First-principles data

According to AM05, hcp silver (P6$_3$/mmc, hexagonal) has a unit-cell volume (2 atoms) of 33.43 Å³.

According to r2SCAN+rVV10, PtTiTe2 (P21/c) has a unit-cell volume (Z = 4) of 400.8 Å³.